First-principles data

| formula | symmetry | case | theory | remark | result |
|---|---|---|---|---|---|
| a-Fe-Zr-Co (20 at.% Zr and 12 at.% Co, balance Fe) | - | - | r2SCAN meta-GGA | a learned potential made the glass | dens. 7.54 g/cc |
| fluorite CeO<sub>2</sub> | - | +1.5% biaxial strain in the (111) plane, other dimensions held | r2SCAN meta-GGA | - | elastic strain energy 6.467 meV/atom; direction-averaged in-plane stress σ<sub>ip</sub> (positive for tension) 5.782 GPa |
| 4H-CSi | - | B-Be pair (B<sub>Si</sub>–Be<sub>Si</sub>) | HSE06 hybrid DFT | - | E<sub>b</sub> (energy cost of separating the pair) for (B<sub>Si</sub>-Be<sub>Si</sub>)<sup>0</sup> formed from B<sub>Si</sub><sup>0</sup> + Be<sub>Si</sub><sup>0</sup> 0.67 eV; E<sub>b</sub> (energy cost of separating the pair) for (B<sub>Si</sub>-Be<sub>Si</sub>)<sup>-</sup> formed from B<sub>Si</sub><sup>-</sup> + Be<sub>Si</sub><sup>0</sup> 0.75 eV; E<sub>b</sub> (energy cost of separating the pair) for (B<sub>Si</sub>-Be<sub>Si</sub>)<sup>2-</sup> formed from B<sub>Si</sub><sup>-</sup> + Be<sub>Si</sub><sup>-</sup> -0.11 eV; E<sub>b</sub> (energy cost of separating the pair) for (B<sub>Si</sub>-Be<sub>Si</sub>)<sup>3-</sup> formed from B<sub>Si</sub><sup>-</sup> + Be<sub>Si</sub><sup>2-</sup> -1.00 eV |
| monoclinic Cl<sub>2</sub>CoH<sub>2</sub>O<sub>2</sub>Yb | Pm | - | r²SCAN+U+rVV10 | - | volume 14 Å³/atom |